First-principles data

InBr2F (C2/m, no. 12) | r2SCAN+rVV10 shifted to the HSE06 gap | refractive index at long wavelengths 1.81 | electronic permittivity 3.28 | refractive index at 589 nm 1.86 | birefringence at long wavelengths 0.125 | birefringence at 589 nm 0.139 | Abbe number 25